Simulation summary

RhTa$_{4}$ (I4/m) by BEEF-vdW => cell volume V (Z = 2) 174.5 Å³, volume per atom 17.45 Å³